First-principles data

Within r²SCAN, LaMg2 [Fd-3m, cubic] (remark: doubtful) is found to have a density of states within about 0.2 eV of the Fermi level of 0.813 states/eV per atom.

Within r²SCAN, HfIr2Si [Cmcm, orthorhombic] is found to have a plasma frequency of 3.29 eV, a rms Fermi velocity of 3.33 ×10⁵ m/s, a resistivity times mean free path of 17.2 ×10⁻¹⁶ Ω m², a lowest plasma frequency of 2.39 eV, a highest plasma frequency of 4.53 eV and a resistivity times mean free path along best axis of 10.2 ×10⁻¹⁶ Ω m².

Co3Ir4Ru [P4/mmm, tetragonal] was studied in r2SCAN-L, where its magnetic moment equals 0.51 μB/atom.

KFr2Sb [P4/nmm, tetragonal] was studied in r2SCAN+rVV10, where its volume equals 45.2 Å³/atom.

Within r²SCAN, Ir2CoMo [Amm2, orthorhombic] is found to have a states at the Fermi level of 0.58 per eV per atom.

Within r2SCAN+rVV10 with HSE06 band edges, a F_O center in C16H14N4O6 [P2_1/c, monoclinic] (site 4e at 0.17 0.14 0.02) is found to have a zero phonon line (electron capture at charge 0) of 1.39 eV, a relaxation energy (electron capture at charge 0) of 0.52 eV, a mean phonon energy (electron capture at charge 0) of 148 meV, a classical barrier to nonradiative capture (electron capture at charge 0) of 0.36 eV, an emission peak if radiative (electron capture at charge 0) of 0.86 eV and an emission width at 300 K (electron capture at charge 0) of 0.66 eV.

Within r²SCAN, Rh3DySi2 [P6/mmm, hexagonal] is found to have an interband ε2 (0.5 eV) of 35, an interband ε2 (0.75 eV) of 35, an interband ε2 (1 eV) of 39, an interband ε2 (1.25 eV) of 22, an interband ε2 (1.5 eV) of 18 and an interband ε2 (2 eV) of 17.

Within HSE, a (11-24)-oriented surface of Na2GeTeO6 [P-31c, trigonal] (NaO termination above GeTeO4, from the bulk band edges) is found to have a surface electron affinity of 2.47 eV.

NbTlBa2O6 [Fm-3m, cubic] was studied in GGA-PBEsol, where its lowest optical phonon at the zone centre (negative if imaginary) equals -113.4 cm⁻¹, its mean electronic relative permittivity equals 5.519, its long-wavelength refractive index (mean over directions) equals 2.349 and its birefringence (extraordinary less ordinary index) equals 0.000.

Within r2SCAN + SOC, Rb2Ga2O7B2 [P2_1/c, monoclinic] is found to have a valence spin splitting of 0.00 meV, a valence spin splitting coefficient α of 0.00 eV Å, a conduction spin splitting of 0.00 meV and a conduction spin splitting coefficient α of 0.00 eV Å.

Within r2SCAN+rVV10, Y4AuTe2Se [P2/m] is found to have a states at the Fermi level per eV per atom of its element (Y 4d) of 0.86, a states at the Fermi level per eV per atom of its element (Au 5d) of 0.066, a states at the Fermi level per eV per atom of its element (Te 5s) of 0.005, a states at the Fermi level per eV per atom of its element (Te 5p) of 0.12 and a states at the Fermi level per eV per atom of its element (Se 4p) of 0.049.

Within r²SCAN, AuMn3N [Pm-3m, cubic] (remark: not the ground state) is found to have a density of 9.609 g/cm³, a mean distance to the nearest neighbour of 2.176 Å, a lattice constant a of 4.019 Å and a mean distance from the Mn site to its 2 nearest neighbours of 2.010 Å. Measurements on AuMn3N (Pm-3m) find a = 4.024 Å (Mn4N type, 298 K).

A (100)-oriented surface of RbSb2 [C2/m, monoclinic] (Rb termination above Sb) was studied in r2SCAN+rVV10, where its surface energy equals 0.26 J/m2.

Within r²SCAN, Ga4HgAs4S [R3m, rhombohedral] is found to have a mean Bader basin volume (Hg) of 25.7 Å³, a mean Bader basin volume (Ga) of 16.5 Å³, a mean Bader basin volume (As) of 28.8 Å³ and a mean Bader basin volume (S) of 25.9 Å³.

CoHfLiGe [F-43m, cubic] was studied in WC, where its calculated smallest direct gap equals 1.908 eV.

Si2TeS [Pm, monoclinic] was studied in r2SCAN+rVV10, where its magnetic moment equals 0.00 μB/atom.